Crystal & Space group & Theory & Lowest optical phonon at the zone centre (negative if imaginary) [cm⁻¹] & Mean linear thermal expansion coefficient at 300 K [10⁻⁶/K] & Mean Grüneisen parameter at 300 K & Heat capacity at constant pressure at 300 K [J/(mol K)] & Entropy at 298.15 K [J/(mol K)] & observed \\
\hline
CaF2 (calcium fluoride) & Pnma & PET-OMAD-S (machine-learned potential) & 83.58 & 20.35 & 1.545 & 67.68 & 72.96 & CaF2 (Fm-3m): linear thermal expansion coefficient 19 10⁻⁶/K (approximate), Grüneisen parameter 1.7 (derived from expansion, compressibility and heat capacity), standard entropy 68.83 J/(mol K) (298 K); CaF2 (fluorite, Fm-3m): heat capacity 66.9 J/(mol K) (single crystal, 296.5 K) \\